Calculated properties

ZrHf$_{2}$SSe$_{5}$ in P3m1, no. 156
functional: r²SCAN+rVV10
softest optical mode frequency at q = 0 (negative if unstable): 17.96 1/cm

Fe3PtPdNi7 in Pmmm
functional: r2SCAN
electronic DOS in a window of about ±0.4 eV centered on the Fermi energy: 0.678 states/eV per atom
spin polarization around the Fermi energy: -55.44 %
maximum local spin moment: 3.265 μ_B